Simulation summary

Formula & Symmetry & Case & Method & Remark & Result \\
\hline
rhombohedral ordered Cs0.5Na0.5HgBr3 & R-3 & - & r2SCAN+rVV10 & - & energy above hull (E_hull) 49 meV per atom; energy of cohesion 2.30 eV per atom; density ρ 4.56 g/cm³; formation energy per atom including spin-orbit coupling -1.062 eV per atom \\
ScPt on zinc sulfide (001) & - & - & r2SCAN & - & γ_int -0.50 J/m^2 \\
InAl4Sb2P3 & Cm & - & HSE06 & doubtful & hole conductivity effective mass (directional harmonic mean) 0.360 mₑ \\
monoclinic LaSnF7 & P21/c & - & r2SCAN & - & VB1–VB2 splitting 0.00 eV \\
rhombohedral Y4PdAg2Ga (0001) surface & R-3m & top layer half a layer of Ag, then Y & r2SCAN & - & electron work function 3.08 eV \\
tetragonal Ba2Ca2SbAsO & I4mm & - & r2SCAN+rVV10 & - & arsenic 4s occupation number per atom 1.8; VBM-referenced center of mass of the occupied As 4s partial DOS -9.25 eV; arsenic 4p occupation number per atom 4.9; VBM-referenced center of mass of the occupied As 4p partial DOS -1.21 eV; oxygen 2p occupation number per atom 5.4; VBM-referenced center of mass of the occupied O 2p partial DOS -3.26 eV \\
FeAl6 & Cmcm & neutral Fe vacancy, Fe-rich & r2SCAN & - & formation energy of the unrelaxed defect 2.45 eV; change in net magnetic moment 0.0 μ_B \\
rhombohedral Ti3Ru4Zn & R-3m & - & r2SCAN & - & electric field gradient Vzz at Zn 0.05 ×10²¹ V/m²; EFG asymmetry parameter η at the Zn site 0.00; Zn NQCC (absolute value) 0.156 MHz; frequency of the uppermost Zn NQR line 0.047 MHz \\
ZrTaGe2Sb2 & P4mm & - & r2SCAN & - & interband ε2 at 0.5 eV 26; interband ε2 at 0.75 eV 18; interband ε2 at 1 eV 16; interband ε2 at 1.25 eV 16; interband ε2 at 1.5 eV 12; interband ε2 at 2 eV 20 \\
PdSn(BO3)2 & P-1 & - & r2SCAN & - & VB1–VB2 splitting 0.53 eV \\
tetragonal ordered Mn3Ge0.5Si0.5 & P4/mmm & - & r2SCAN & - & electric field gradient Vzz at Ge 1.31 ×10²¹ V/m²; EFG asymmetry parameter η at the Ge site 0.00; Ge NQCC (absolute value) 6.21 MHz; frequency of the uppermost Ge NQR line 1.03 MHz; electric field gradient Vzz at Si 0.00 ×10²¹ V/m² \\
Ba2AlTaO6 & Fm-3m & - & r2SCAN & - & κl,avg (300 K) 8.724 W/m-K; lattice thermal conductivity (κxx + κyy + κzz)/3 at 300 K with one isotope per element 8.762 W/m-K \\
orthorhombic PdZn2 & Cmm2 & - & r2SCAN & - & partial DOS of Pd 4d states at EF per eV and Pd atom 0.093; partial DOS of Zn 3d states at EF per eV and Zn atom 0.004 \\
triclinic C6H12Li2O12S2 & P-1 & - & r2SCAN+rVV10 & - & electron effective mass me* (6° off the b-axis) 6.3 mₑ; me* at 7° from [10−1] 13 mₑ \\
tetragonal MnNi15Sb4 & P4/mmm & - & r2SCAN & - & average volume per atom 12.3 Å^3/atom \\
tetragonal TlF (thallium(I) fluoride) & P4/nmm & external pressure of 1 GPa & rVV10 & - & theoretical minimum direct band gap 2.654 eV \\
Bi2MnPdO6 & R3 & - & HSE06 & - & theoretical bandgap 1.24 eV \\
film of cubic zirconium nitride (100) on tetragonal Ga2AsP(100) [zincblende (110)] & - & - & r2SCAN+rVV10 & - & shortest interatomic distance across the interface 2.67 Å; interface dipole -2.61 eV \\
Rb2PtF6 & P-3m1 & - & HSE06 & - & theoretical Eg^dir 4.93 eV; theoretical Eg (with SOC) 4.72 eV; theoretical smallest direct gap including spin–orbit coupling (SOC) 4.72 eV \\
monoclinic ZrTi2NiSi4 & Pm & - & r2SCAN & - & avg. distance from Ti to its 8 NNs 2.675 Å \\
Sc4Sb2PSe & P4/mmm & on the lattice of Sc4As2PSe & r2SCAN+rVV10 & - & N(E) within ~0.2 eV of EF 0.231 states/eV per atom \\
Ba2Mg4GaSn3 & P-4m2 & neutral Mg vacancy (site 3 of 3), 30-atom cell, from the pure elements & r2SCAN+SOC & doubtful: it includes the strain energy of another functional's geometry & formation energy 1.03 eV \\
Sc4SbTe3 & I4/mmm & - & r2SCAN+rVV10 & - & density ρ 5.65 g/cm³; ΔE vs. competing phases 50 meV per atom; energy of cohesion 4.67 eV per atom; Fermi-level density of states 0.58 per eV per atom \\
orthorhombic Co6Pd3C & Fmmm & u: 6.4, double counting: fixed, bands: r2scan, kelvin: 600 & r2SCAN+DMFT at 600 K with U = 6.4 eV and a fixed double counting & - & magnetic-ion contribution to the states at the poorer edge of the DMFT gap (0 if there is no gap or a wide band sets it) 0.00 % \\
Sr1.125Ca1.875SiO & Pnma & random alloy & HSE06 & The cell didn't keep the structure that is given, since the atoms of one kind of site moved 0.30 Å together, so its values are those of a distorted form & theoretical bandgap 0.58 eV \\
tetragonal BaIr4B4 & P42/n & - & r2SCAN & - & worst-axis ρ0λ 38.3 ×10⁻¹⁶ Ω m² \\
tetragonal TiCuGeAs & P4/nmm & - & r2SCAN & - & net magnetization 0.00 μB per atom \\
monoclinic NiPtGa6 & C2/m & - & r2SCAN & - & formation energy -0.30 eV per atom \\
CuGaCl4 & I-4 & - & MACE-MPA-0 (machine-learned potential) & doubtful: it relaxed to a cell whose proportions differ from the given one's by over 8%; without LO-TO splitting & top zone-centre optical mode 326 cm-1 \\
tetragonal Tl2BaHfTe4 & I-42m & - & HSEsol, of the electrons alone, at long wavelengths & - & double refraction 0.236; refractive index (RI) 2.906 \\
rhombohedral MnHf4(PO4)6 & R-3 & - & r2SCAN+U shifted to the HSE06 gap & - & direct absorption onset at α = 1 μm⁻¹ 6.86 eV; theoretical blueshift of the absorption onset from the bandgap 0.81 eV; direct absorption onset at α = 10 μm⁻¹ 7.25 eV; direct contribution to the absorption coefficient at 589 nm 0.00 per μm; ideal solar conversion efficiency of a 0.5 micron thick PV cell without phonon-assisted absorption 0.0 % \\
hexagonal Zr5Pb3Te & P63/mcm & - & r2SCAN & - & modulus of rigidity (G) 57 GPa; Young's modulus E 144 GPa \\